Pd1 Te3 in R3̄m by DFT (r2SCAN) => total magnetic moment 0.00 μB per formula unit
Fe1 Ga3 Mg2 in P6₃/mmc by hybrid DFT (HSE06) (remark: another spin order may be lower) => total magnetic moment 2.21 μB per formula unit
Ac1 Ce1 S6 U1 in P3̄1c by r2SCAN+rVV10 => total magnetic moment 1.00 μB per formula unit
Fe1 Mn1 Na1 O3 in P3m1 by r2SCAN+U => total magnetic moment 0.00 μB per formula unit
Ca2 Fe2 Ge1 O7 in P4̄2₁m by PBE+U => total magnetic moment 0.00 μB per formula unit
Ba2GeAs2 in P21/c by DFT (r2SCAN) => total magnetic moment 0.00 μB per formula unit
GdRh2Si2 in I4/mmm by r2SCAN+D4 (remark: in its own antiferromagnetic order) => total magnetic moment 0.00 μB per formula unit
Mg2 N5 W3 in P6̄m2 by DFT (r2SCAN) => total magnetic moment 0.00 μB per formula unit
Cs2 Ge1 I6 Pb1 in Fm3̄m by r2SCAN+rVV10 => total magnetic moment 0.00 μB per formula unit
Li2MnV3O8 in R3m by WC (remark: another spin order may be lower) => total magnetic moment 8.00 μB per formula unit
In12 Mg5 P20 Sb4 Si5 Tl2 in I4̄2m by DFT (r2SCAN) => total magnetic moment 0.00 μB per formula unit
Ba1 Mn2 Sb2 in I4/mmm by DFT (r2SCAN) (remark: in its own antiferromagnetic order) => total magnetic moment 0.00 μB per formula unit
TiCu4Zn5 in P4/mmm by DFT (r2SCAN) => total magnetic moment 0.00 μB per formula unit
Cl1 In1 Te1 in P2₁3 by r2SCAN+rVV10 => total magnetic moment 0.00 μB per formula unit
Ca1 Sn1 Zn1 in P6₃mc by DFT (r2SCAN) => total magnetic moment 0.00 μB per formula unit
helvite (Be₃Mn₄Si₃O₁₂S) by PBE0 (remark: in its own antiferromagnetic order) => total magnetic moment 0.00 μB per formula unit
Au4 Ca5 in P2₁/c by DFT (PBE) => total magnetic moment 0.00 μB per formula unit
Cs3 Cu3 Nb2 Te8 in C2/c by r2SCAN+rVV10 => total magnetic moment 0.00 μB per formula unit
Cl4 Fe1 Rb1 in P4/mmm by DFT-LDA => total magnetic moment 0.00 μB per formula unit
Y(OH)3·H2O in Pmn21 by r2SCAN+rVV10 => total magnetic moment 0.00 μB per formula unit
Co3 Ta1 Ti2 in P4/mmm by DFT (r2SCAN) => total magnetic moment 3.71 μB per formula unit
alpha-SrSiO3 in C2/c by PBE0 => total magnetic moment 0.00 μB per formula unit
Be4Co3S7 in R3m by DFT (r2SCAN) => total magnetic moment 0.00 μB per formula unit
inverse spinel MgIn₂O₄ in Imma by DFT (r2SCAN) => total magnetic moment 0.00 μB per formula unit